DFT results

Calculations on a-Ge16Te34S50 (at.%) with r2SCAN+rVV10 (remark: a learned potential made the glass) yield a specific heat capacity in the harmonic approximation at 500 K of 0.340 kJ/(kg K) and a specific heat capacity in the harmonic approximation at 600 K of 0.343 kJ/(kg K).
With r²SCAN, we obtain for Pd8Ge2As [Immm] an electric field gradient Vzz at Ge of -2.05 ×10²¹ V/m², a Ge-site field-gradient asymmetry parameter of 0.73, a modulus of the germanium nuclear quadrupole coupling e²Qq/h of 9.70 MHz, a highest-frequency Ge NQR line of 1.54 MHz, an electric field gradient Vzz at As of 5.79 ×10²¹ V/m² and an As-site field-gradient asymmetry parameter of 0.90.
With HSE06 + spin-orbit coupling, we obtain for electrons in stannite Cu2HgSiTe4 [I-42m] a thermoelectric power (TEP) at room temperature with doping of 1e+18 per cubic centimetre of -352 uV/K, a thermoelectric power (TEP) at room temperature with doping of 1e+19 per cubic centimetre of -168 uV/K and a thermoelectric power (TEP) at room temperature with doping of 1e+20 per cubic centimetre of -51 uV/K.
With r2SCAN+rVV10, we obtain for InGaS3 [Cmc21] an aa component of the lattice thermal conductivity tensor at room temperature (BTE with r2SCAN force constants) of 8.21 W/(m·K), a lattice thermal conductivity along the b axis at room temperature (BTE, r2SCAN) of 1.43 W/(m·K), a lattice thermal conductivity κL in the c direction at room temperature from the phonon BTE with the r2SCAN functional of 7.13 W/(m·K), a phonon MFP at 50% of cumulative κL at room temperature from the Boltzmann transport equation with r2SCAN of 110.8 nm, a mean κ_lat at room temperature with no phonon–isotope scattering (r2SCAN phonon BTE) of 5.61 W/(m·K) and a fractional four-phonon contribution to the inverse lifetime of heat-carrying phonons at room temperature from Boltzmann transport theory at the r2SCAN level of 5.0 %.
Calculations on Na2Cu4S3 [C2/m] with r²SCAN yield a CBM effective mass of 0.46 m_0.
Calculations on YAu2InGa [P4/nmm] with r²SCAN yield an imaginary part of the interband dielectric function at 0.5 eV of 55, an imaginary part of the interband dielectric function at 0.75 eV of 33, an imaginary part of the interband dielectric function at 1 eV of 21, an imaginary part of the interband dielectric function at 1.25 eV of 14, an imaginary part of the interband dielectric function at 1.5 eV of 15 and an imaginary part of the interband dielectric function at 2 eV of 13.
Calculations on Na4Y3TiS8 [R-3m] with r²SCAN yield a maximum integrated spin magnetization within an atomic sphere of 0.83 μB.
With r2SCAN+D3(BJ)-ATM, we obtain for a sheet of MgMoO4 [C2/c] (thickness 1 layer) a cleaving energy of 0.3 J/m2.
With GGA-PBEsol, we obtain for Hf4N [Pm-3m] an intrinsic resistivity at 300 K of 26 μΩ-cm.
With r2SCAN+D3, we obtain for hexagonal VB2 a C33 of 531 GPa, a C44 of 248 GPa and a C66 of 308 GPa.
With r²SCAN, we obtain for an Y0.9Nb0.1O1.6/monolayer WSe2 stack (remark: a learned potential made the glass; this method failed its lab check) a density ρ of the insulating film of 4.962 g/cm^3 and an insulator's high-frequency relative permittivity ε∞ of 3.912.
With r2SCAN+rVV10, we obtain for Mg(ClO3)2·2H2O [P21/c] a phonon free energy at 50 K of 142 meV atom⁻¹, a phonon free energy at 100 K of 140 meV atom⁻¹, a phonon free energy at 200 K of 132 meV atom⁻¹, a phonon free energy at 298 K of 117 meV atom⁻¹, a phonon free energy at 600 K of 45 meV atom⁻¹ and a phonon free energy at 1000 K of -98 meV atom⁻¹.
Calculations on N incorporated on the Te sublattice (N_Te) in Cu2HfTe2Se [C2/m] (4i site, fractional coordinates 0.42, 0, 0.63, growth regime where this defect forms most readily) with r2SCAN with HSE06 band edges yield a formation energy E_f of the defect with charge 0 for a Fermi level at the top of the valence band of 2.99 eV and a formation energy E_f of the defect with charge -1 for a Fermi level at the top of the valence band of 3.02 eV.
Calculations on holes in ScAuGe [P63mc] with r2SCAN + spin-orbit coupling (remark: The undoped crystal's own electrons and holes change the coefficient by 10 μV/K or more up to 10²⁰ per cm³ at 300 K, up to 10²⁰ at 600 K and up to 10²⁰ at 900 K, and the second set's often at heavier doping and lower temperature too. Those values, of which some even have their sign reversed, hang on the overlap, and on giving electrons and holes the same relaxation time. r2SCAN can close a real gap. HSE06 gives these bands no gap) yield a thermoelectric power (TEP) at 600 K with doping of 1e+18 per cubic centimetre of 4 uV/K, a thermoelectric power (TEP) at 600 K with doping of 1e+19 per cubic centimetre of 5 uV/K, a thermoelectric power (TEP) at 600 K with doping of 1e+20 per cubic centimetre of 11 uV/K and a thermoelectric power (TEP) at 600 K with doping of 1e+21 per cubic centimetre of 31 uV/K.
With r²SCAN, we obtain for Y3Os [Pnma] a C44 of 25.9 GPa, a C55 of 41.6 GPa and a C66 of 36.7 GPa.
With r²SCAN, we obtain for Ba7Sn(BO3)6 [R-3] a frequency of the most intense IR-active phonon of 1296 cm⁻¹, a maximum IR mode intensity of 6426 km/mol, a ΣI_IR of 23581 km/mol and an ωLO,max of 1345 cm⁻¹.
Calculations on Ca2InMoO6 [C2/m] with r2SCAN+U yield a C11 of 242 GPa, a C12 of 96.3 GPa, a C13 of 123 GPa, a C22 of 261 GPa, a C23 of 115 GPa and a C33 of 274 GPa.
Calculations on Cs2LaCuCl6 [Fm-3m] with r2SCAN+rVV10 yield an electric field gradient Vzz at Cs of 0.00 ×10²¹ V/m², an electric field gradient Vzz at La of 0.00 ×10²¹ V/m², an electric field gradient Vzz at Cu of 0.00 ×10²¹ V/m², an electric field gradient Vzz at Cl of 4.58 ×10²¹ V/m², a Cl-site field-gradient asymmetry parameter of 0.00 and a modulus of the chlorine nuclear quadrupole coupling e²Qq/h of 9.06 MHz.
With r2SCAN+U, we obtain for BaV2O5 [Pmmn] a bulk modulus K of 69 GPa.
With r²SCAN, we obtain for BaTiN2 [P4/nmm] (T = 600 K) a κph of 4.7 W/(m·K), an isotopically pure κph of 4.7 W/(m·K), a phonon thermal conductivity for a grain size of 100 nm of 3.6 W/(m·K), a thermal diffusivity of the lattice of 1.9 mm²/s, an isochoric heat capacity Cv of 2.43 MJ/(m³ K) and a heat-capacity-weighted anharmonic phonon linewidth as a percentage of frequency of 3.7.
With r²SCAN, we obtain for Ta3Pd2 [I4/mmm] a plasma frequency ωp of 5.03 eV, an RMS Fermi velocity of 4.86 ×10⁵ m/s, a figure of merit ρ0λ of 10.3 ×10⁻¹⁶ Ω m², a minimum plasma energy ħω_p of 3.34 eV, a highest plasma frequency ωp in any direction of 5.69 eV and a resistivity scaling figure of merit ρλ for the best axis of 8.07 ×10⁻¹⁶ Ω m².
Calculations on Ge incorporated on the La sublattice (Ge_La) in hexagonal La2O3 [P-3m1] with PBE0 yield a metastable double acceptor level (-1/-2) above Ev of 5.19 eV and a metastable triple acceptor level (-2/-3) above Ev of 4.59 eV.
With GGA-PBEsol, we obtain for CuGe2P3 [Imm2] (lattice fixed to that of CuSi2P3) a density of electronic states g(E) within roughly 0.2 eV on either side of the Fermi level of 0.080 states/eV per atom.
Calculations on vanadium incorporated on the Ga sublattice in GaGeO3 [P-31m] with the study of a defect (r2SCAN, along one configuration coordinate) yield a defect emission linewidth (FWHM) at room temperature of 0.59 eV and a Huang-Rhys factor of the defect of 8.5.
Calculations on TaVW3 [Cmcm] with r²SCAN yield a spectral reflectance R(λ) at 450 nm of 54 %, a spectral reflectance R(λ) at 550 nm of 56 %, a spectral reflectance R(λ) at 633 nm of 58 % and a spectral reflectance R(λ) at 650 nm of 59 %.
Calculations on Ag2Ni3Mn3FePt(AsO4)2(PO4)4 [C2] with r2SCAN+U yield a mean atomic volume of 12 Å3/atom.
Calculations on Y2Sc2Ga2O [I4/mmm] with r²SCAN yield a density of states at the Fermi level of 0.21 per eV per atom.
With r²SCAN, we obtain for ScTi2TaC4 [R-3m] a mean atomic volume of 11 Å3/atom.
Calculations on Pb5S2SeTe2 [I4mm] (+3% equibiaxial strain in (110)) with AK13 yield a CBM effective mass of 0.48 m_0.
Calculations on Ta2O5 [C2] with r2SCAN+rVV10 yield a magnetization M of 0.0 μB per atom.
Measurements on NiCl2 (R-3m) find an ordered moment of 2.11 μB (CdCl2 type, for Ni). Calculations on CdCl2-type NiCl2 with r²SCAN yield a Ni spin moment of 1.59 μB.
Calculations on CoPd2Ni6 [C2/m] with r²SCAN yield a magnetization M of 0.8 μB per atom.